formula  symmetry  system  method  result
ZnAlSbTe  R3m  holes  r²SCAN with spin–orbit coupling  Seebeck coefficient at 900 K (doping 1e+18 per cm³) 596 μV/K; Seebeck coefficient at 900 K (doping 1e+19 per cm³) 400 μV/K; Seebeck coefficient at 900 K (doping 1e+20 per cm³) 216 μV/K; Seebeck coefficient at 900 K (doping 1e+21 per cm³) 84 μV/K
beta-dimagnesium diphosphate  C2/m  CB electrons  r²SCAN with spin–orbit coupling  Seebeck coefficient at 900 K (doping 1e+18 per cm³) -540 μV/K; Seebeck coefficient at 900 K (doping 1e+19 per cm³) -343 μV/K; Seebeck coefficient at 900 K (doping 1e+20 per cm³) -160 μV/K